DFT results

r2SCAN run on CeMnSi2 (No. 63), (150)-oriented surface, top layer Mn, then 2 Si finished: work function = 3.7 eV